{"formula": "Sn2CGe", "sg": "No. 160", "xc": "PBE", "cell volume V (hexagonal axes) [Å³]": 274.1, "number of formula units Z": 3, "volume per atom [Å³]": 22.84}
{"formula": "In3Ga2AlAs6", "sg": "No. 156", "xc": "PET-OMat-S (machine-learned potential)", "unit cell volume (Z = 1) [Å³]": 319.8, "volume per atom [Å³]": 26.65}
{"formula": "Y2Pt2In", "sg": "No. 127", "xc": "PET-MAD-S 1.6 (machine-learned potential)", "unit-cell volume [Å³]": 220.6, "number of atoms in the cell": 10}
{"formula": "Hf3ZrO8", "sg": "No. 115", "xc": "SevenNet-l3i5 (machine-learned potential)", "unit cell volume [Å³]": 136.6, "number of formula units Z": 1}
{"formula": "scandium trichloride", "sg": "No. 148", "xc": "r²SCAN+D3(BJ)", "unit-cell volume (hexagonal axes) [Å³]": 612.8, "number of atoms in the cell": 24}
{"formula": "BaSr", "sg": "No. 65", "xc": "SG4", "unit cell volume [Å³]": 223.8, "number of formula units Z": 2}
{"formula": "RbSb", "sg": "No. 19", "xc": "PBE", "unit cell volume [Å³]": 719.0, "number of atoms in the cell": 16}
{"formula": "BaLi2SnSe4", "sg": "No. 121", "xc": "PET-OMat-S (machine-learned potential)", "conventional cell volume (16 atoms) [Å³]": 446.8}
{"formula": "CaSn2S3", "sg": "No. 164", "xc": "PBEsol", "volume of the unit cell (Z = 1) [Å³]": 142.0}
{"formula": "Na3OI", "sg": "Pm-3m", "xc": "PBEsol", "unit-cell volume (Z = 1) [Å³]": 102.0}
{"formula": "HfMoO5", "sg": "No. 15", "xc": "r²SCAN", "unit cell volume (28 atoms) [Å³]": 453.0}
{"formula": "CoPd3Te8", "sg": "No. 12", "xc": "r²SCAN+rVV10", "cell volume (24 atoms) [Å³]": 576.5, "volume per atom [Å³]": 24.02}
{"formula": "TlPb3S3F", "sg": "No. 160", "xc": "r²SCAN+rVV10", "volume of the conventional unit cell (hexagonal axes) [Å³]": 596.9, "number of formula units Z": 3, "volume per atom [Å³]": 24.87}
{"formula": "PdV2O6", "sg": "P-1", "xc": "r²SCAN", "volume of the conventional unit cell (9 atoms) [Å³]": 103.1}
{"formula": "ordered Ba0.75Ca0.25Si2", "sg": "No. 155", "xc": "r²SCAN", "cell volume (hexagonal axes) [Å³]": 880.2, "number of atoms in the cell": 36}
{"formula": "aluminium monotelluride", "sg": "No. 164", "xc": "r²SCAN+rVV10", "cell volume [Å³]": 125.7, "number of formula units Z": 2}
{"formula": "vanadium(V) sulfide", "sg": "No. 65", "xc": "LDA", "unit cell volume (Z = 2) [Å³]": 289.3}
{"formula": "Hf2Pt2ZnHg", "sg": "C2/m", "xc": "r²SCAN", "volume of the unit cell [Å³]": 214.8, "number of formula units Z": 2}
{"formula": "Ti4PtAl7", "sg": "Pmmm", "xc": "EAM (force field)", "conventional cell volume (12 atoms) [Å³]": 201.6}
{"formula": "elemental phosphorus", "sg": "No. 10", "xc": "optB88-vdW", "unit cell volume (4 atoms) [Å³]": 82.90}
{"formula": "Ba2PtH4", "sg": "No. 139", "xc": "r²SCAN", "unit cell volume [Å³]": 243.6, "number of formula units Z": 2}
{"formula": "WTi2C3", "sg": "No. 38", "xc": "PET-OMat-S (machine-learned potential)", "cell volume V (12 atoms) [Å³]": 127.8, "volume per atom [Å³]": 10.65}
{"formula": "Ag3WCl8", "sg": "No. 21", "xc": "r²SCAN+U+rVV10", "cell volume V [Å³]": 606.7, "number of atoms in the cell": 24, "volume per atom [Å³]": 25.28}
{"formula": "Ca2ZrTiO6", "sg": "No. 123", "xc": "r²SCAN+rVV10", "conventional cell volume [Å³]": 125.8, "number of formula units Z": 1}